{"formula": "YAl2N3", "sg": "Cmc21", "xc": "DFT-r2SCAN", "net moment m per formula unit [μ_B]": 0.00}